{"formula": "La2Ag3GaAl4", "sg": "P-4m2", "case": "Pb dopant on a Ga site, 1/4 substitution", "xc": "OFR2", "density of states N(E) averaged over approximately EF ± 0.4 eV [states/eV per atom]": 0.448}
{"formula": "CaYAu2Ga4", "sg": "Amm2", "xc": "r²SCAN", "dNN(Ga–Ga) [Å]": 2.61, "minimum gold–gallium bond distance d_min [Å]": 2.71, "minimum calcium–gold bond distance d_min [Å]": 3.01, "minimum yttrium–gold bond distance d_min [Å]": 3.01}
{"formula": "Fd-3m PrPt2(111) on P42/mnm TaO2(100)", "xc": "r2SCAN+rVV10", "separation work [J/m²]": 2.45, "shortest interatomic distance across the interface [Å]": 2.33, "contact potential across the interface [eV]": -0.834}
{"formula": "anti-bixbyite Mg3N2", "case": "interstitial H atom, Δμ at the growth limit of lowest defect ΔHf", "xc": "r2SCAN with HSE06 band edges", "charge-state +1 formation energy (EF at the VB maximum) [eV]": -0.95, "charge-state -1 formation energy (EF at the VB maximum) [eV]": 4.11}
{"formula": "UIrAl", "sg": "P-62m", "xc": "r²SCAN", "E_form [eV per atom]": -0.81}
{"formula": "arsenopyrite-type RhP2", "sg": "P21/c", "case": "(010) surface, ending in P over Rh, from the bulk band edges", "xc": "r²SCAN", "surface electron affinity (EA) [eV]": 5.14}
{"formula": "BaHf2O5", "sg": "C2/m", "case": "N dopant on an O site, 4i, frac. coords. 0.24 0 0.9, growth conditions minimizing the defect's E_form", "xc": "r2SCAN with HSE06 band edges", "remark": "further charges may be stable", "charge-state -1 formation energy (EF at the VB maximum) [eV]": 2.87}
{"formula": "WCo2Al", "sg": "P4/mmm", "case": "(110) slab, 9.6 Å thick", "xc": "SOGGA", "WF [eV]": 4.71}